Calculated properties

Task: estimate the Boltzmann equation in r2SCAN+rVV10 result for GaGe2SbTe6 in R3, #146 (temperature: 300).
Answer: average κ_L at room temperature (BTE, r2SCAN) 1.23 W/mK, lattice thermal conductivity along the least conductive direction at room temperature (BTE, r2SCAN) 0.67 W/mK, anisotropy factor κ_lat(max)/κ_lat(min) at room temperature from the BTE with the r2SCAN meta-GGA 2.25, mean ratio of phonon line width to phonon frequency at room temperature (DFT-BTE, r2SCAN) 3.90 % and r2SCAN BTE coherent share of κ_lat at room temperature 10.00 %

Q: What does Boltzmann equation in r2SCAN give for AlN in F-43m (temperature: 300, grain: 20)?
A: The average κ_L at room temperature (BTE, r2SCAN) is 312.83 W/mK, the lattice thermal conductivity along the least conductive direction at room temperature (BTE, r2SCAN) is 312.83 W/mK, the anisotropy factor κ_lat(max)/κ_lat(min) at room temperature from the BTE with the r2SCAN meta-GGA is 1.00, the mean ratio of phonon line width to phonon frequency at room temperature (DFT-BTE, r2SCAN) is 0.17 %, the r2SCAN BTE coherent share of κ_lat at room temperature is 0.56 % and the r2SCAN orientationally averaged lattice thermal conductivity κ_lat for 20 nm grains at room temperature is 39.7 W/mK.
In the lab, AlN (P63mc) shows a thermal conductivity of 180 W/(m K) (ceramic, sintered).